First-principles data

- PtGe2(110) on top of LiAlSi(110): r²SCAN+rVV10 shortest interatomic distance across the interface 2.35 Å, interfacial dipole 0.68 eV
- TaSi2(10-10) on top of Cu2SiSe3(010): r²SCAN+rVV10 shortest interatomic distance across the interface 2.28 Å, interfacial dipole -1.07 eV
- LaRu2(110) on top of AlP(110): r²SCAN+rVV10 shortest interatomic distance across the interface 2.21 Å, interfacial dipole -1.47 eV
- Zr5Te4(110) on top of AlAs(110): r²SCAN+rVV10 shortest interatomic distance across the interface 2.75 Å, interfacial dipole -0.97 eV
- P-31m Ta2N(10-10) on Pmc21 AlInN2(010) [wurtzite (10-10)]: r²SCAN+rVV10 shortest interatomic distance across the interface 1.99 Å, interfacial dipole 0.75 eV
- WSi2(101) on top of YF3(010): r²SCAN+rVV10 shortest interatomic distance across the interface 2.68 Å, interfacial dipole 0.51 eV
- YGe3(010) on top of CaS(100): r²SCAN+rVV10 shortest interatomic distance across the interface 2.73 Å, interfacial dipole 0.196 eV
- TaB2(10-11) on top of NdPdBi(110): r²SCAN+rVV10 shortest interatomic distance across the interface 2.21 Å, interfacial dipole 0.98 eV
- NdS(100) on top of TiS3(001): r²SCAN+rVV10 shortest interatomic distance across the interface 2.73 Å, interfacial dipole -2.47 eV
- Pn-3m Cu2O(110) on I-42m Cu2CdSiTe4(110): r²SCAN+rVV10 shortest interatomic distance across the interface 1.91 Å
- Ag(111) on top of AlNbO4(110): r²SCAN+rVV10 shortest interatomic distance across the interface 2.41 Å, interfacial dipole 0.03 eV
- trigonal SiO2(01-11) on top of AlF3(10-14): r²SCAN+rVV10 shortest interatomic distance across the interface 1.59 Å
- Ta3B2(100) on top of TiPtGe(110): r²SCAN+rVV10 shortest interatomic distance across the interface 2.32 Å, interfacial dipole -0.18 eV
- Pd2Si(10-10) on top of YVO4(100): r²SCAN+rVV10 shortest interatomic distance across the interface 1.71 Å
- Fe(100) on top of CaGeN2(001): r²SCAN+rVV10 shortest interatomic distance across the interface 1.96 Å, interfacial dipole 1.02 eV
- Ni3P(110) on top of LaSF(001): r²SCAN+rVV10 shortest interatomic distance across the interface 2.16 Å, interfacial dipole 0.20 eV